Calculated properties

* Bi2CrZr3Hf3 (P-62m, no. 189): DFT-r2SCAN field gradient Vzz (Hf) -6.31 ×10²¹ V/m², field gradient's asymmetry (Hf) 0.46, quadrupole coupling size (Hf) 514 MHz, highest NQR line (Hf) 108 MHz, field gradient Vzz (Zr) -7.49 ×10²¹ V/m², field gradient's asymmetry (Zr) 0.65
* Sc4CO3 (Pm-3m): DFT-r2SCAN field gradient Vzz (C) 0.00 ×10²¹ V/m², field gradient Vzz (O) 1.32 ×10²¹ V/m², field gradient's asymmetry (O) 0.00, quadrupole coupling size (O) 0.820 MHz, highest NQR line (O) 0.246 MHz
* CoHf6Sb2 (P-62m, no. 189): DFT-r2SCAN field gradient Vzz (Co) 7.85 ×10²¹ V/m², field gradient's asymmetry (Co) 0.00, quadrupole coupling size (Co) 79.7 MHz, highest NQR line (Co) 17.1 MHz, field gradient Vzz (Sb) -2.56 ×10²¹ V/m², field gradient's asymmetry (Sb) 0.00
* PtCsS2 (Cmcm, no. 63): r2SCAN+rVV10 field gradient Vzz (Cs) -5.43 ×10²¹ V/m², field gradient's asymmetry (Cs) 0.20, quadrupole coupling size (Cs) 0.450 MHz, highest NQR line (Cs) 0.096 MHz, field gradient Vzz (S) 3.81 ×10²¹ V/m², field gradient's asymmetry (S) 0.02
* MnAc2RaS5 (I4/mcm, no. 140): r2SCAN+rVV10 field gradient Vzz (Ra) -8.08 ×10²¹ V/m², field gradient's asymmetry (Ra) 0.00, field gradient Vzz (Mn) -3.29 ×10²¹ V/m², field gradient's asymmetry (Mn) 0.00, quadrupole coupling size (Mn) 26.3 MHz, highest NQR line (Mn) 7.88 MHz
* BeAlSiO4(OH) (P21/c): DFT-r2SCAN field gradient Vzz (Be) -0.174 ×10²¹ V/m², field gradient's asymmetry (Be) 0.20, quadrupole coupling size (Be) 0.223 MHz, highest NQR line (Be) 0.112 MHz, field gradient Vzz (Al) 1.24 ×10²¹ V/m², field gradient's asymmetry (Al) 0.62
* Mo3V3Ti (P-1, no. 2): DFT-r2SCAN field gradient Vzz (Ti) -0.69 ×10²¹ V/m², field gradient's asymmetry (Ti) 0.47, quadrupole coupling size (Ti) 4.11 MHz, highest NQR line (Ti) 0.861 MHz
* Ga9Ni4Ti11 (Cmmm, no. 65): DFT-r2SCAN field gradient Vzz (Ni) 2.39 ×10²¹ V/m², field gradient's asymmetry (Ni) 0.88, quadrupole coupling size (Ni) 9.38 MHz, highest NQR line (Ni) 5.26 MHz
* C7H7MgNO6 (C2/c, no. 15): r2SCAN+rVV10 field gradient Vzz (N) -8.25 ×10²¹ V/m², field gradient's asymmetry (N) 0.24, quadrupole coupling size (N) 4.08 MHz, highest NQR line (N) 3.30 MHz, field gradient Vzz (Mg) -1.97 ×10²¹ V/m², field gradient's asymmetry (Mg) 0.79
* InAg2Ac2 (Cmmm, no. 65): DFT-r2SCAN field gradient Vzz (Ac) -11.0 ×10²¹ V/m², field gradient's asymmetry (Ac) 0.28, field gradient Vzz (Ag) 11.5 ×10²¹ V/m², field gradient's asymmetry (Ag) 0.12, field gradient Vzz (In) 11.2 ×10²¹ V/m², field gradient's asymmetry (In) 0.59
* C3H5CuN4S (P21/c, no. 14): r2SCAN+rVV10 field gradient Vzz (Cu) 6.89 ×10²¹ V/m², field gradient's asymmetry (Cu) 0.65, quadrupole coupling size (Cu) 36.6 MHz, highest NQR line (Cu) 19.6 MHz, field gradient Vzz (S) -21.0 ×10²¹ V/m², field gradient's asymmetry (S) 0.81
* Co6SrO11 (P63/mmc, no. 194): r2SCAN+U field gradient Vzz (Sr) -3.90 ×10²¹ V/m², field gradient's asymmetry (Sr) 0.03, quadrupole coupling size (Sr) 28.7 MHz, highest NQR line (Sr) 4.79 MHz
* V2SrCs2O7 (C2/c, no. 15): DFT-r2SCAN field gradient Vzz (Cs) -4.66 ×10²¹ V/m², field gradient's asymmetry (Cs) 0.59, quadrupole coupling size (Cs) 0.386 MHz, highest NQR line (Cs) 0.080 MHz, field gradient Vzz (Sr) 3.53 ×10²¹ V/m², field gradient's asymmetry (Sr) 0.76
* Ba3Pt4In4 (Immm): DFT-r2SCAN field gradient Vzz (In) -8.05 ×10²¹ V/m², field gradient's asymmetry (In) 0.34, quadrupole coupling size (In) 150 MHz, highest NQR line (In) 24.8 MHz
* Pd2La4N (C2/m, no. 12): DFT-r2SCAN field gradient Vzz (N) -0.37 ×10²¹ V/m², field gradient's asymmetry (N) 0.03, quadrupole coupling size (N) 0.183 MHz, highest NQR line (N) 0.139 MHz
* GaY3O (Pm-3m, no. 221): DFT-r2SCAN field gradient Vzz (Y) -5.88 ×10²¹ V/m², field gradient's asymmetry (Y) 0.00, field gradient Vzz (Ga) 0.00 ×10²¹ V/m², field gradient Vzz (O) 0.00 ×10²¹ V/m²
* CrB-type YCo (Cmcm): DFT-r2SCAN field gradient Vzz (Y) -1.96 ×10²¹ V/m², field gradient's asymmetry (Y) 0.34, field gradient Vzz (Co) -3.89 ×10²¹ V/m², field gradient's asymmetry (Co) 0.28, quadrupole coupling size (Co) 39.6 MHz, highest NQR line (Co) 8.41 MHz
* Ga3ZnMg3Ge2 (P-62m, no. 189): DFT-r2SCAN field gradient Vzz (Ge) -6.73 ×10²¹ V/m², field gradient's asymmetry (Ge) 0.00, quadrupole coupling size (Ge) 31.9 MHz, highest NQR line (Ge) 5.32 MHz
* TiCrSbO6 (P42nm, no. 102): r2SCAN+U field gradient Vzz (Cr) 0.92 ×10²¹ V/m², field gradient's asymmetry (Cr) 0.43, quadrupole coupling size (Cr) 3.34 MHz, highest NQR line (Cr) 1.72 MHz, field gradient Vzz (Ti) -2.12 ×10²¹ V/m², field gradient's asymmetry (Ti) 1
* IrSrO3 (C2/c, no. 15): DFT-r2SCAN field gradient Vzz (Sr) 5.31 ×10²¹ V/m², field gradient's asymmetry (Sr) 0.25, quadrupole coupling size (Sr) 39.2 MHz, highest NQR line (Sr) 6.50 MHz
* Sc3Pd12Ga (P4/mmm): DFT-r2SCAN field gradient Vzz (Ga) -0.83 ×10²¹ V/m², field gradient's asymmetry (Ga) 0.00, quadrupole coupling size (Ga) 3.43 MHz, highest NQR line (Ga) 1.72 MHz
* SrSb6S8I4 (P-1, no. 2): r2SCAN+rVV10 field gradient Vzz (Sr) -6.94 ×10²¹ V/m², field gradient's asymmetry (Sr) 0.15, quadrupole coupling size (Sr) 51.2 MHz, highest NQR line (Sr) 8.51 MHz
* KH3PO3F (P21/c, no. 14): DFT-r2SCAN field gradient Vzz (K) 0.53 ×10²¹ V/m², field gradient's asymmetry (K) 0.65, quadrupole coupling size (K) 0.773 MHz, highest NQR line (K) 0.413 MHz, field gradient Vzz (P) 3.96 ×10²¹ V/m², field gradient's asymmetry (P) 0.45
* Ir2EuLaB2N2 (P4mm, no. 99): DFT-r2SCAN field gradient Vzz (La) -8.65 ×10²¹ V/m², field gradient's asymmetry (La) 0.00, quadrupole coupling size (La) 43.1 MHz, highest NQR line (La) 9.24 MHz
* Sn6PTe3Se2 (C2/m, no. 12): r2SCAN+rVV10 field gradient Vzz (P) -0.85 ×10²¹ V/m², field gradient's asymmetry (P) 0.10, field gradient Vzz (Se) -5.04 ×10²¹ V/m², field gradient's asymmetry (Se) 0.17
* Ga2InY (P4/mmm, no. 123): DFT-r2SCAN field gradient Vzz (Y) -1.84 ×10²¹ V/m², field gradient's asymmetry (Y) 0.00, field gradient Vzz (In) 10.6 ×10²¹ V/m², field gradient's asymmetry (In) 0.00, quadrupole coupling size (In) 198 MHz, highest NQR line (In) 33.1 MHz
* Cu3Si (Pmmm): DFT-r2SCAN field gradient Vzz (Si) 2.04 ×10²¹ V/m², field gradient's asymmetry (Si) 0.71
* AlMgLa3Se7 (P63, no. 173): r2SCAN+rVV10 field gradient Vzz (La) -8.38 ×10²¹ V/m², field gradient's asymmetry (La) 0.91, quadrupole coupling size (La) 41.8 MHz, highest NQR line (La) 8.15 MHz, field gradient Vzz (Mg) -0.041 ×10²¹ V/m², field gradient's asymmetry (Mg) 0.00
* Al4Pt3PdSr2 (P-4m2, no. 115): DFT-r2SCAN field gradient Vzz (Sr) 1.77 ×10²¹ V/m², field gradient's asymmetry (Sr) 0.64, quadrupole coupling size (Sr) 13.1 MHz, highest NQR line (Sr) 2.11 MHz, field gradient Vzz (Pd) 11.6 ×10²¹ V/m², field gradient's asymmetry (Pd) 0.00
* Sc5AsSe4 (Immm): DFT-r2SCAN field gradient Vzz (As) 1.96 ×10²¹ V/m², field gradient's asymmetry (As) 0.24, quadrupole coupling size (As) 14.7 MHz, highest NQR line (As) 7.43 MHz
* GaInMgS4 (I-4, no. 82): DFT-r2SCAN field gradient Vzz (S) -9.80 ×10²¹ V/m², field gradient's asymmetry (S) 0.79, quadrupole coupling size (S) 16.4 MHz, highest NQR line (S) 9.03 MHz
* Sr3Ag3Al2 (Pnma): DFT-r2SCAN field gradient Vzz (Al) 0.88 ×10²¹ V/m², field gradient's asymmetry (Al) 0.88, quadrupole coupling size (Al) 3.14 MHz, highest NQR line (Al) 0.846 MHz